First-principles data

Formula  Symmetry  Method  Net magnetic moment [μB per atom]
K2NiWO2(PO4)2  P41212  r2SCAN+U  0.12
MnCo2Al2Ga2  Fmm2  TASK  0.47